Calculated properties

When VSnTlF6 in P1 is calculated with r2SCAN+U, the hole effective mass at 6° from [01−1] is 6.3 m0 and the hole effective mass at 3° from [011] is 19 m0.

When V3Mg2O8 in C2/m is calculated with r2SCAN+U, the b-axis hole effective mass is 2.1 m0, the out-of-plane hole effective mass (⊥ ab) is 7.5 m0 and the hole mass along the a-axis is 10 m0.

When RbPuGeTe3 in P21/m is calculated with r2SCAN+rVV10, the b-axis hole effective mass is 0.90 m0, the hole effective mass at 5° from the c* axis is 5.2 m0 and the hole mass 5° off the a-axis is 17 m0.

When MnZn2O4 in P4322 is calculated with r2SCAN+U, the valence-band hole effective mass within the ab plane is 1.6 m0 and the hole effective mass along [001] is 37 m0.

When NpRhNa2Se4 in P2/m is calculated with r²SCAN, the m_h at 8° to the (100) plane normal is 1.6 m0, the b-axis hole effective mass is 6.2 m0 and the hole effective mass at 8° from the c axis is 6.3 m0.

When NaLiCdF4 in Imma is calculated with r²SCAN, the hole effective mass along [001] is 2.6 m0, the b-axis hole effective mass is 5.1 m0 and the hole mass along the a-axis is 8.0 m0.